Calculations on Ti6AgSn in P-6m2 with DFT-r2SCAN yield a plasma frequency of 1.32 eV, a vF,rms of 1.46 ×10⁵ m/s, a ρλ of 44.6 ×10⁻¹⁶ Ω m², a lowest Drude plasma frequency of 1.30 eV, a maximum Drude plasma frequency of 1.33 eV and a figure of merit ρλ along the optimal transport axis of 44.1 ×10⁻¹⁶ Ω m².
Calculations on YRh₃As₂ in C2/m with DFT-r2SCAN yield a plasma frequency of 2.21 eV, a vF,rms of 3.39 ×10⁵ m/s, a ρλ of 37.1 ×10⁻¹⁶ Ω m², a lowest Drude plasma frequency of 1.13 eV, a maximum Drude plasma frequency of 2.69 eV and a figure of merit ρλ along the optimal transport axis of 27.7 ×10⁻¹⁶ Ω m².
Calculations on Sr₂Pd₆AsTe in Pmmn with DFT-r2SCAN yield a plasma frequency of 3.19 eV, a vF,rms of 4.83 ×10⁵ m/s, a ρλ of 25.1 ×10⁻¹⁶ Ω m², a lowest Drude plasma frequency of 2.54 eV, a maximum Drude plasma frequency of 3.58 eV and a figure of merit ρλ along the optimal transport axis of 20.5 ×10⁻¹⁶ Ω m².
With DFT-r2SCAN, we obtain for LaCo₂Ga in Pmma a plasma frequency of 2.76 eV, a vF,rms of 2.51 ×10⁵ m/s, a ρλ of 17.8 ×10⁻¹⁶ Ω m², a lowest Drude plasma frequency of 1.77 eV, a maximum Drude plasma frequency of 3.17 eV and a figure of merit ρλ along the optimal transport axis of 13.3 ×10⁻¹⁶ Ω m².
With DFT-r2SCAN, we obtain for Ta₂VIr in P4₂/mmc a plasma frequency of 3.61 eV, a vF,rms of 4.23 ×10⁵ m/s, a ρλ of 16.9 ×10⁻¹⁶ Ω m², a lowest Drude plasma frequency of 3.56 eV, a maximum Drude plasma frequency of 3.63 eV and a figure of merit ρλ along the optimal transport axis of 16.8 ×10⁻¹⁶ Ω m².
Calculations on WAl₂ in Cmcm with DFT-r2SCAN yield a plasma frequency of 2.25 eV, a vF,rms of 3.38 ×10⁵ m/s, a ρλ of 36.0 ×10⁻¹⁶ Ω m², a lowest Drude plasma frequency of 1.81 eV, a maximum Drude plasma frequency of 2.46 eV and a figure of merit ρλ along the optimal transport axis of 30.3 ×10⁻¹⁶ Ω m².
With DFT-r2SCAN, we obtain for Sc₂Ni₂Rh₄P in I4/mmm a plasma frequency of 2.87 eV, a vF,rms of 2.63 ×10⁵ m/s, a ρλ of 17.5 ×10⁻¹⁶ Ω m², a lowest Drude plasma frequency of 2.45 eV, a maximum Drude plasma frequency of 3.06 eV and a figure of merit ρλ along the optimal transport axis of 15.9 ×10⁻¹⁶ Ω m².
Calculations on CuMnHfS₄ in Imma with DFT-r2SCAN yield a plasma frequency of 0.46 eV, a vF,rms of 1.56 ×10⁵ m/s, a ρλ of 412 ×10⁻¹⁶ Ω m², a lowest Drude plasma frequency of 0.29 eV, a maximum Drude plasma frequency of 0.62 eV and a figure of merit ρλ along the optimal transport axis of 241 ×10⁻¹⁶ Ω m².
Calculations on InGa₅ in Cmmm with DFT-r2SCAN yield a plasma frequency of 10.63 eV, a vF,rms of 15.3 ×10⁵ m/s, a ρλ of 6.89 ×10⁻¹⁶ Ω m², a lowest Drude plasma frequency of 10.25 eV, a maximum Drude plasma frequency of 10.92 eV and a figure of merit ρλ along the optimal transport axis of 6.62 ×10⁻¹⁶ Ω m².
With DFT-r2SCAN, we obtain for NaZn4Sb3 in P63/mmc a plasma frequency of 0.74 eV, a vF,rms of 3.41 ×10⁵ m/s, a ρλ of 379 ×10⁻¹⁶ Ω m², a lowest Drude plasma frequency of 0.22 eV, a maximum Drude plasma frequency of 0.89 eV and a figure of merit ρλ along the optimal transport axis of 274 ×10⁻¹⁶ Ω m².
Calculations on CaZrBi in I4/mmm with r²SCAN+rVV10 yield a plasma frequency of 3.16 eV, a vF,rms of 3.74 ×10⁵ m/s, a ρλ of 21.5 ×10⁻¹⁶ Ω m², a lowest Drude plasma frequency of 1.62 eV, a maximum Drude plasma frequency of 3.70 eV and a figure of merit ρλ along the optimal transport axis of 15.9 ×10⁻¹⁶ Ω m².
Calculations on GaTi5S8 in Cm with DFT-r2SCAN yield a plasma frequency of 1.28 eV, a vF,rms of 1.75 ×10⁵ m/s, a ρλ of 56.0 ×10⁻¹⁶ Ω m², a lowest Drude plasma frequency of 0.79 eV, a maximum Drude plasma frequency of 1.73 eV and a figure of merit ρλ along the optimal transport axis of 32.8 ×10⁻¹⁶ Ω m².